DFT results

formula & symmetry & method & magnetic moment [μB per formula unit] \\
\hline
MnPd5 & Amm2 & DFT (PBEsol) & 0.00 \\
orthorhombic AlHO & Cmmm & r2SCAN meta-GGA & 0.00 \\